Computed values

We ran Meep, on r2SCAN on intermetallic Ca₂Al₃ (space group Fdd2) and found that its extinction ratio of the wire grid at 193 nm is 7.9 dB and its WGP transmission T (λ = 193 nm) is 25 %.
We ran Meep, on r2SCAN on intermetallic Sr₃Pd₂Sn₇ (space group Cmmm) and found that its extinction ratio of the wire grid at 193 nm is 11.3 dB and its WGP transmission T (λ = 193 nm) is 25 %.